Simulation summary

r2SCAN+rVV10 and r2SCAN predicts that GeP2Se6 in R3, no. 146 has a stiffness coefficient c11 of 78.5 GPa, a stiffness coefficient c12 of 20.2 GPa, a stiffness coefficient c13 of 2.0 GPa, a stiffness coefficient c33 of 32.7 GPa, a stiffness coefficient c44 of 6.7 GPa and a stiffness coefficient c14 of -0.7 GPa. r2SCAN and PBEsol+U gives Cu2CoSnS4 in I-42m a stiffness coefficient c11 of 105 GPa, a stiffness coefficient c12 of 68.0 GPa, a stiffness coefficient c13 of 63.3 GPa, a stiffness coefficient c33 of 103 GPa, a stiffness coefficient c44 of 44.0 GPa and a stiffness coefficient c66 of 48.7 GPa. DFT (r2SCAN) predicts that Ca3AgGa3 in C2/m, no. 12 has a stiffness coefficient c46 of 2.1 GPa. r2SCAN+rVV10 and r2SCAN gives ZnIn2Te4 in I-4, no. 82 a stiffness coefficient c16 of 0.3 GPa. r2SCAN+U gives FeV(P2O7)2 in P1, no. 1 a stiffness coefficient c45 of 19.2 GPa, a stiffness coefficient c46 of -1.4 GPa and a stiffness coefficient c56 of -0.9 GPa. DFT (r2SCAN) gives Hf9Mo4P in P63/mmc a stiffness coefficient c11 of 207 GPa, a stiffness coefficient c12 of 104 GPa, a stiffness coefficient c13 of 112 GPa, a stiffness coefficient c33 of 261 GPa and a stiffness coefficient c44 of 72.8 GPa. r2SCAN+U+rVV10 predicts that V(C4O4)F·2H2O in P2_1/c, no. 14 has a stiffness coefficient c46 of 8.4 GPa. DFT (r2SCAN) gives Nd2Re3Si5 in P4/mnc, no. 128 a stiffness coefficient c11 of 313 GPa, a stiffness coefficient c12 of 115 GPa, a stiffness coefficient c13 of 113 GPa, a stiffness coefficient c33 of 203 GPa, a stiffness coefficient c44 of 93.5 GPa and a stiffness coefficient c66 of 118 GPa. DFT (r2SCAN) predicts that Sc4Ir3Pd in P4/mmm, no. 123 has a stiffness coefficient c11 of 243 GPa, a stiffness coefficient c12 of 103 GPa, a stiffness coefficient c13 of 153 GPa, a stiffness coefficient c33 of 180 GPa, a stiffness coefficient c44 of 74.7 GPa and a stiffness coefficient c66 of 51.3 GPa. r2SCAN+rVV10 gives C6H10EuN3O11P2 in C2/c, no. 15 a stiffness coefficient c44 of 12.2 GPa, a stiffness coefficient c55 of 20.9 GPa, a stiffness coefficient c66 of 4.2 GPa, a stiffness coefficient c15 of -15.7 GPa, a stiffness coefficient c25 of 4.3 GPa and a stiffness coefficient c35 of -6.2 GPa. r2SCAN+rVV10 predicts that C7H5CuN4S in P2_1/c, no. 14 has a stiffness coefficient c44 of 9.6 GPa, a stiffness coefficient c55 of 2.1 GPa, a stiffness coefficient c66 of 7.7 GPa, a stiffness coefficient c15 of 3.8 GPa, a stiffness coefficient c25 of 1.3 GPa and a stiffness coefficient c35 of 0.2 GPa. r2SCAN+rVV10 gives Sr2LaInTe4 in P2/m, no. 10 a stiffness coefficient c46 of 13.1 GPa. DFT (r2SCAN) predicts that CaRuAl11 in C2/m, no. 12 has a stiffness coefficient c46 of -5.0 GPa. DFT (r2SCAN) gives Ca2AuGe in P2_1/m, no. 11 a stiffness coefficient c11 of 89.2 GPa, a stiffness coefficient c12 of 35.6 GPa, a stiffness coefficient c13 of 33.6 GPa, a stiffness coefficient c22 of 102 GPa, a stiffness coefficient c23 of 31.7 GPa and a stiffness coefficient c33 of 70.4 GPa. DFT (r2SCAN) predicts that AuSbOS in P2_1, no. 4 has a stiffness coefficient c11 of 37.0 GPa, a stiffness coefficient c12 of 11.9 GPa, a stiffness coefficient c13 of 8.0 GPa, a stiffness coefficient c22 of 15.1 GPa, a stiffness coefficient c23 of 12.6 GPa and a stiffness coefficient c33 of 38.5 GPa. DFT (r2SCAN) predicts that Pb2CdTeO6 in C2/c, no. 15 has a stiffness coefficient c44 of 41.4 GPa, a stiffness coefficient c55 of 31.6 GPa, a stiffness coefficient c66 of 40.5 GPa, a stiffness coefficient c15 of 2.1 GPa, a stiffness coefficient c25 of -0.4 GPa and a stiffness coefficient c35 of 2.6 GPa.